{"compound": "C22H24N6O12Zn2", "space_group": "P-1", "method": "r²SCAN+rVV10 shifted to the HSE06 gap", "E_onset (direct absorption, α = 1/μm) [eV]": 4.96, "calculated absorption onset energy minus bandgap [eV]": 0.00, "E_onset (direct absorption, α = 10/μm) [eV]": 5.10, "absorption coefficient at 589 nm from direct transitions [per μm]": 0.00, "ideal solar cell efficiency for a 0.5 μm thick absorber with direct absorption only [%]": 0.0}
{"compound": "calcium ytterbium iodide CaYbI4", "space_group": "P2/m", "method": "r²SCAN+rVV10 shifted to the HSE06 gap", "E_onset (direct absorption, α = 1/μm) [eV]": 3.05, "calculated absorption onset energy minus bandgap [eV]": 0.04, "E_onset (direct absorption, α = 10/μm) [eV]": 7.00, "absorption coefficient at 589 nm from direct transitions [per μm]": 0.00, "ideal solar cell efficiency for a 0.5 μm thick absorber with direct absorption only [%]": 4.0}